Computed values

formula & space group & functional & result \\
\hline
SnGe & P3m1 & PET-OMAD-S (machine-learned potential) & unit cell volume 172.2 Å³; number of formula units Z 3; volume per atom 28.70 Å³ \\
AlIn3N4 & Cm & PET-OMat-S (machine-learned potential) & conventional cell volume 233.3 Å³; number of formula units Z 2 \\